DFT results

Compound, Space group, Method, Result
La2CuO4, Cmce, r2SCAN+rVV10, cell volume (28 atoms) 376.0 Å³
LaYAsSb, R3m, MACE-MPA-0 (machine-learned potential), unit-cell volume (hexagonal axes) 357.8 Å³; number of atoms in the cell 12